At the DFT-HSE06 level, Au<sub>5</sub>Mn in No. 65 shows a volume of the unit cell of 208.7 Å³ and a number of atoms in the cell of 12. According to r²SCANh, CaTaNF4 in C2/c has a volume of the conventional unit cell (28 atoms) of 418.9 Å³. At the DFT-r2SCAN level, CmN in No. 225 shows a unit cell volume of 127.8 Å³, a number of atoms in the cell of 8 and a volume per atom of 15.97 Å³. According to DFT-PBEsol, Cd<sub>2</sub>PbSe<sub>4</sub>Zn in No. 8 has a unit cell volume (32 atoms) of 903.8 Å³. According to DFT-r2SCAN, CoTc<sub>3</sub> in No. 59 has a volume of the conventional unit cell (8 atoms) of 105.5 Å³. At the r²SCAN+U level, FeLiO<sub>8</sub>V<sub>2</sub>Zn in No. 1 shows a unit cell volume (Z = 1) of 160.0 Å³. At the DFT-r2SCAN level, SnGe12Pb3 in Pm shows a unit cell volume (16 atoms) of 428.1 Å³. According to DFT-PBEsol, BeZn2S3 in Imm2 has a cell volume (Z = 2) of 208.9 Å³. According to DFT-r2SCAN, ordered Hf<sub>0.25</sub>Zr<sub>0.75</sub>O<sub>2</sub> in No. 71 has a unit cell volume of 306.9 Å³ and a number of atoms in the cell of 24. At the DFT-r2SCAN level, C<sub>2</sub>NNbTi<sub>2</sub> in No. 164 shows a unit cell volume (Z = 1) of 61.86 Å³ and a volume per atom of 10.31 Å³. At the DFT-PBEsol level, AsNbPTa in No. 25 shows a unit-cell volume of 130.5 Å³, a number of formula units Z of 2 and a volume per atom of 16.31 Å³. According to HSE03, In5Al2AsSb6 in R3m has a unit-cell volume (hexagonal axes) of 1367 Å³ and a number of atoms in the cell of 42.